DFT results

When trigonal MoReS₂Te₂ (P3m1) is calculated with rev-vdW-DF2, the cell volume is 128.4 Å³, the number of atoms in the cell is 6 and the volume per atom is 21.40 Å³.

When LaPrO2Br2 (P4mm) is calculated with r2SCAN+rVV10, the unit cell volume (6 atoms) is 125.7 Å³ and the volume per atom is 20.95 Å³.

We ran vdW-DF3-opt1 on tetragonal HfRuGa₅ (P4/mmm) and found that its unit-cell volume is 116.0 Å³ and its number of formula units Z is 1.

We ran r2SCAN+U+rVV10 on monoclinic GeV₂F₁₂ (P2₁) and found that its unit cell volume is 356.7 Å³ and its number of atoms in the cell is 30.